[PET-OMat-S (machine-learned potential)] Ag2CuInS4 (Aem2): ΔEf = -0.2 eV/atom
[PET-OMat-S (machine-learned potential)] MoPd3 (No. 139): ΔEf = -0.1 eV/atom
[r2SCAN] Al5Te4Se4 (No. 216): ΔEf = -0.6 eV/atom
[GAM] CaTcF6 (R-3): ΔEf = -2.7 eV/atom
[SevenNet-l3i5 (machine-learned potential)] Pt3Cu2 (R-3m): ΔEf = -0.1 eV/atom
[r2SCAN] TiAuIn (P63/mmc): ΔEf = -0.3 eV/atom
[r2SCAN] Pt6ZnSb (No. 123): ΔEf = -0.3 eV/atom
[optB88-vdW] Zr4Se3S (No. 107) (remark: doubtful: it includes the strain energy of another functional's geometry): ΔEf = -1.4 eV/atom
[LAK] Sc2TaRu3Si3 (No. 38): ΔEf = -0.9 eV/atom
[r²SCAN+SOC] TiRh2 (No. 12) (remark: doubtful: it includes the strain energy of another functional's geometry): ΔEf = -0.7 eV/atom
[RPBE] B2 ZrIr: ΔEf = -0.8 eV/atom
[r2SCAN] SrCuAgAs2 (No. 129): ΔEf = -0.5 eV/atom
[optB88-vdW] CoS2 (Pa-3): ΔEf = -0.5 eV/atom; vs expt.: formation enthalpy -153.1 kJ/mol (cubic, 298 K)
[HSE06] InGaP2 (Pmc21): ΔEf = -0.4 eV/atom
[r²SCAN+SOC] IrRhZn4Si2 (No. 187) (remark: doubtful: it includes the strain energy of another functional's geometry): ΔEf = -0.4 eV/atom
[PET-OMat-S (machine-learned potential)] Mn2InB2 (Cmmm): ΔEf = -0.2 eV/atom
[r²SCAN+rVV10] YBiS3 (No. 11): ΔEf = -1.4 eV/atom
[r2SCAN] In6PAs4Sb (Pmm2): ΔEf = -0.3 eV/atom
[r2SCAN] Cu3Ir4Pb2 (P-3m1): ΔEf = 0.4 eV/atom
[HSE06] Ti2ZrMoC4 (No. 12): ΔEf = -0.7 eV/atom
[r2SCAN] KH (Fm-3m): ΔEf = -0.3 eV/atom; vs expt.: formation enthalpy -58 kJ/mol (cubic)
[r2SCAN] Ba2Cu2Cd2S5 (C2/m): ΔEf = -1.2 eV/atom
[r²SCAN+U] KPaVO4 (No. 74): ΔEf = -2.9 eV/atom
[r2SCAN] YPtCuSi2 (I-4m2): ΔEf = -0.9 eV/atom
[r²SCAN+rVV10] TlZnSnBr5 (No. 15): ΔEf = -0.9 eV/atom
[r2SCAN] NbNi2Pd3 (No. 65): ΔEf = -0.2 eV/atom
[rSCAN] Hf3Si (Pm-3m) (remark: doubtful: it includes the strain energy of another functional's geometry): ΔEf = -0.3 eV/atom
[r2SCAN] Eu3P6O6N8 (No. 147): ΔEf = -1.7 eV/atom
[r²SCAN+U] Na3CrSiO4(CO3) (No. 11): ΔEf = -2.3 eV/atom
[r2SCAN] zinc-blende BeSe (F-43m): ΔEf = -0.9 eV/atom
[r2SCAN] Zr2MnGa (P4/mmm): ΔEf = -0.3 eV/atom
[r²SCAN-L] TaNbW6 (Cmmm) (remark: doubtful: it includes the strain energy of another functional's geometry): ΔEf = -0.1 eV/atom